DFT results

CoAu<sub>3</sub>Al<sub>6</sub> (No. 156)
functional: r²SCAN
⟨q<sub>Bader</sub>⟩(Co): -2.78 e
⟨q<sub>Bader</sub>⟩(Au): -2.71 e
⟨q<sub>Bader</sub>⟩(Al): 1.82 e

Ba3Au2Al3 (Cmcm)
functional: r²SCAN
⟨q<sub>Bader</sub>⟩(Ba): 1.14 e
⟨q<sub>Bader</sub>⟩(Au): -2.38 e
⟨q<sub>Bader</sub>⟩(Al): 0.45 e

Na2Te2O5 (C2/c)
functional: r²SCAN
⟨q<sub>Bader</sub>⟩(Na): 0.89 e
⟨q<sub>Bader</sub>⟩(Te): 2.30 e
⟨q<sub>Bader</sub>⟩(O): -1.28 e

MgAu6In (I4/mmm)
functional: r²SCAN
⟨q<sub>Bader</sub>⟩(Mg): 1.65 e
⟨q<sub>Bader</sub>⟩(Au): -0.43 e
⟨q<sub>Bader</sub>⟩(In): 0.92 e

Ba<sub>6</sub>RhPt (No. 148)
functional: r²SCAN
⟨q<sub>Bader</sub>⟩(Ba): 0.72 e
⟨q<sub>Bader</sub>⟩(Rh): -2.20 e
⟨q<sub>Bader</sub>⟩(Pt): -2.09 e

La3Ge2Cl (Immm)
functional: r²SCAN
⟨q<sub>Bader</sub>⟩(La): 1.53 e
⟨q<sub>Bader</sub>⟩(Ge): -1.85 e
⟨q<sub>Bader</sub>⟩(Cl): -0.90 e

MoO(OH) (No. 11)
functional: r2SCAN+U+rVV10
⟨q<sub>Bader</sub>⟩(Mo): 1.96 e
⟨q<sub>Bader</sub>⟩(O): -1.31 e
⟨q<sub>Bader</sub>⟩(H): 0.65 e

ReClF<sub>3</sub> (No. 2)
functional: r2SCAN+rVV10
⟨q<sub>Bader</sub>⟩(Re): 2.13 e
⟨q<sub>Bader</sub>⟩(Cl): -0.32 e
⟨q<sub>Bader</sub>⟩(F): -0.61 e

C16H19IO3S (P-1)
functional: r2SCAN+rVV10
⟨q<sub>Bader</sub>⟩(C): 0.03 e
⟨q<sub>Bader</sub>⟩(H): 0.03 e
⟨q<sub>Bader</sub>⟩(O): -1.30 e
⟨q<sub>Bader</sub>⟩(S): 2.63 e
⟨q<sub>Bader</sub>⟩(I): 0.12 e

Y<sub>3</sub>AuZn<sub>2</sub> (No. 123)
functional: r²SCAN
⟨q<sub>Bader</sub>⟩(Y): 1.57 e
⟨q<sub>Bader</sub>⟩(Au): -1.85 e
⟨q<sub>Bader</sub>⟩(Zn): -1.43 e

Sc<sub>2</sub>Ni<sub>2</sub>Au (No. 127)
functional: r²SCAN
⟨q<sub>Bader</sub>⟩(Sc): 1.58 e
⟨q<sub>Bader</sub>⟩(Ni): -0.98 e
⟨q<sub>Bader</sub>⟩(Au): -1.19 e

Hf<sub>2</sub>Ti<sub>4</sub>In<sub>3</sub>N<sub>3</sub> (No. 15)
functional: r²SCAN
⟨q<sub>Bader</sub>⟩(Hf): 1.54 e
⟨q<sub>Bader</sub>⟩(Ti): 1.38 e
⟨q<sub>Bader</sub>⟩(In): -0.89 e
⟨q<sub>Bader</sub>⟩(N): -1.98 e

Ca<sub>2</sub>Bi<sub>10</sub>O<sub>17</sub> (No. 8)
functional: r2SCAN+rVV10
⟨q<sub>Bader</sub>⟩(Ca): 1.63 e
⟨q<sub>Bader</sub>⟩(Bi): 1.82 e
⟨q<sub>Bader</sub>⟩(O): -1.26 e

Zn<sub>2</sub>CrN<sub>3</sub> (No. 36)
functional: r²SCAN
⟨q<sub>Bader</sub>⟩(Zn): 1.16 e
⟨q<sub>Bader</sub>⟩(Cr): 1.79 e
⟨q<sub>Bader</sub>⟩(N): -1.37 e

ScFe3C (Pm-3m)
functional: r²SCAN
⟨q<sub>Bader</sub>⟩(Sc): 1.48 e
⟨q<sub>Bader</sub>⟩(Fe): 0.02 e
⟨q<sub>Bader</sub>⟩(C): -1.54 e

Y2Ga9Sn (P4/mmm)
functional: r²SCAN
⟨q<sub>Bader</sub>⟩(Y): 1.50 e
⟨q<sub>Bader</sub>⟩(Ga): -0.35 e
⟨q<sub>Bader</sub>⟩(Sn): 0.11 e